| Crystal | Space group | Theory | Result |
|---|---|---|---|
| PbCa2Te3 | #164 | LDA | unit cell volume (Z = 1) 185.6 Å³; volume per atom 30.93 Å³ |
| Sc3InS | Pm-3m | MS-PBEl | unit cell volume (Z = 1) 113.4 Å³ |
| PbSiBi2 | #160 | SCAN | unit cell volume (hexagonal axes) 427.5 Å³; number of formula units Z 3; volume per atom 35.62 Å³ |
| Sn2CGe | #160 | LDA | unit cell volume (hexagonal axes) 261.6 Å³; number of atoms in the cell 12 |
| Ga2In2PAs3 | #160 | LDA | unit cell volume (hexagonal axes) 578.8 Å³; number of formula units Z 3 |
| Al3FeSc4 | #123 | PET-OMat-S (machine-learned potential) | unit cell volume (8 atoms) 146.9 Å³; volume per atom 18.36 Å³ |
| Li2ZnTiO4 | I-4 | HSE06 | unit cell volume (16 atoms) 179.0 Å³ |
| MnV3O8 | C2 | r2SCAN+U | unit cell volume 549.4 Å³; number of formula units Z 2 |
| La2Ni | C2/m | r2SCAN | unit cell volume (Z = 4) 338.8 Å³; volume per atom 28.23 Å³ |
| WAlLa2N5 | #12 | r2SCAN | unit cell volume (Z = 4) 589.7 Å³ |
| Sc4Te7Se | #1 | HSE06 | unit cell volume 361.3 Å³; number of formula units Z 1 |
| NiSc2Ge | #11 | PBEsol | unit cell volume (8 atoms) 138.8 Å³; volume per atom 17.35 Å³ |
| Zr4C3O | #166 | BEEF-vdW | unit cell volume (hexagonal axes, 24 atoms) 312.4 Å³ |
| ZnCdSe2 | #160 | PET-OMAD-S+D3(BJ) (machine-learned potential) | unit cell volume (hexagonal axes) 292.5 Å³; number of formula units Z 3 |
| Fe2Mn2Al | R-3m | PET-OMat-S (machine-learned potential) | unit cell volume (hexagonal axes, Z = 3) 175.6 Å³ |
| hexagonal ZnLiSb | - | PBEsol | unit cell volume (6 atoms) 119.0 Å³ |